We ran r²SCAN+rVV10 on La₄Bi₂Sb [I4̄2d] (remark: metallic, and in good metals electrons carry most of the heat) and found that its Pugh ratio (K/G) is 1.76, its longitudinal sound velocity is 3.37 km s⁻¹, its transverse sound velocity is 1.92 km s⁻¹, its average acoustic velocity is 2.13 km s⁻¹, its characteristic Debye temperature Θ is 196 K and its amorphous limit of the lattice thermal conductivity is 0.38 W/(m·K).
When Nb2Ga3Al4 [C2/m] is calculated with r²SCAN, the PDOS(EF) of niobium 4d orbitals per eV per atom of Nb is 0.81, the PDOS(EF) of gallium 4s orbitals per eV per atom of Ga is 0.037, the PDOS(EF) of gallium 4p orbitals per eV per atom of Ga is 0.10 and the PDOS(EF) of aluminum 3p orbitals per eV per atom of Al is 0.20.